Simulation summary

r2SCAN predicts that Ag₅Al₂Ga₂ (C2/m) has a L* of 90, a CIELAB a* of -1, a b* value of 0.00 and a C*_ab of 1.
r2SCAN predicts that Cu₂HfZn₃ (P6₃/mmc) has a L* of 82, a CIELAB a* of -2, a b* value of 17 and a C*_ab of 17.